Task: estimate the a photodiode's simulation (drift-diffusion, with HSE06's gap and AMSET on r²SCAN's bands) result for Ba2Pd(AsO4)2 (#12).
Answer: bandwidth (BW) as a photodiode 0.08 GHz, product of 3 dB bandwidth and QE 0.07 GHz, J_sat 15.1 A/cm² and photodiode quantum efficiency (QE) at 248 nm 80 %

Q: What does a photodiode's simulation (drift-diffusion, with HSE06's gap and AMSET on r²SCAN's bands) give for Cu3HgI3 (C2/m)?
A: The bandwidth (BW) as a photodiode is 2.74 GHz, the product of 3 dB bandwidth and QE is 2.74 GHz, the J_sat is 103.3 A/cm² and the photodiode quantum efficiency (QE) at 355 nm is 100 %.